Pb$_{2}$Au$_{4}$O$_{8}$(O$_{2}$) in C2/m
functional: r2SCAN+rVV10
volume of the conventional unit cell (Z = 2): 559.7 Å³

orthorhombic GeS in Pnma
functional: revTPSS
volume of the conventional unit cell: 161.9 Å³
number of atoms in the cell: 8

LiCo(CO$_{3}$)$_{2}$·4H$_{2}$O in Cc
functional: r2SCAN+U+rVV10
volume of the conventional unit cell: 873.0 Å³
number of formula units Z: 4

C$_{14}$H$_{17}$NO$_{6}$S in P-1
functional: r2SCAN+rVV10
volume of the conventional unit cell (78 atoms): 729.3 Å³

Sr$_{2}$PdO$_{3}$ in Immm
functional: r2SCAN
volume of the conventional unit cell: 180.8 Å³
number of atoms in the cell: 12

Cd$_{2}$BO$_{3}$F in R-3c
functional: HSE06
volume of the conventional unit cell (hexagonal axes): 868.5 Å³
number of formula units Z: 6
volume per atom: 20.68 Å³

YNb$_{2}$O$_{5}$N in Pnma
functional: HSE06
volume of the conventional unit cell (36 atoms): 436.0 Å³

antifluorite rubidium sulphide
functional: SevenNet-0 (machine-learned potential)
volume of the conventional unit cell: 481.7 Å³
number of formula units Z: 4